First-principles data

When CdGeSiO5 [#4] is calculated with HSE06, the theoretical smallest direct gap is 4.46 eV, the density ρ is 4.00 g/cm^3 and the energy above the convex hull of competing phases is 95 meV/atom.